DFT results

Ag2CdSiTe4 (space group I-42m), on the lattice of Ag2ZnSiTe4 by r²SCAN+rVV10 -> calculated smallest direct gap 0.825 eV
S4Se2Zr3 (space group P3m1) by evGW0@r²SCAN -> calculated smallest direct gap 2.142 eV